Task: estimate the r2SCAN with independent particles and HSE06's gap, at 589 nm result for Zn3In2O6 in P1.
Answer: birefringence at 589 nm (if below the direct band gap) 0.036 and real part of the refractive index at 589 nm (provided the direct gap exceeds the photon energy) 2.06